compound, symmetry, functional, result
L12 Ni3Fe, -, SevenNet-l3i5 (machine-learned potential), unit cell volume (Z = 1) 44.28 Å³
chalcopyrite magnesium germanium diarsenide, -, MS-PBEl, volume of the unit cell (Z = 4) 404.2 Å³; volume per atom 25.26 Å³
ZrAl2Pb, Pmm2, DFT-PBE, volume of the conventional unit cell 85.47 Å³; number of formula units Z 1
NaMoO3F, P21/m, DFT-r2SCAN, volume of the unit cell (Z = 2) 161.4 Å³; volume per atom 13.45 Å³
InGa3N4, P3m1, DFT-r2SCAN, cell volume V 99.54 Å³; number of formula units Z 1
K3TaSe3Te, Cmc21, DFT-r2SCAN, conventional cell volume (32 atoms) 1108 Å³; volume per atom 34.61 Å³
Mg2PI, R3m, DFT-PBEsol, "unit-cell volume (hexagonal axes, 12 atoms) 291.0 Å³"
W2MoO9, Cmmm, PET-OMAD-S (machine-learned potential), conventional cell volume 360.3 Å³; number of atoms in the cell 24